DFT results

Q: What does r²SCAN give for Y4Sc3S8 [C2/m]?
A: The second-order elastic constant C44 is 42.7 GPa, the second-order elastic constant C55 is 41.2 GPa, the second-order elastic constant C66 is 40.2 GPa, the second-order elastic constant C15 is -0.7 GPa, the second-order elastic constant C25 is 0.0 GPa and the second-order elastic constant C35 is 0.2 GPa.

Q: What does r²SCAN give for CoMn2NZn [P4/mmm]?
A: The unscreened free-electron (Drude) plasma energy is 3.57 eV, the lowest of the three principal unscreened plasma energies is 3.21 eV, the lowest-energy plasmon is 14.44 eV, the solar absorptance of an opaque sample is 50 %, the daylight transmission at 10 nm thickness is 32 % and the energy width ΔE of the hyperbolic window is 0.00 eV.